First-principles data

| Compound | Symmetry | Case | Theory | DFT-RPBE total energy minus that of the lower structure reported for this attempt [meV/atom] |
|---|---|---|---|---|
| Be2CaN2 | P-3m1, #164 | compare: structure | RPBE against the same structure | 104 |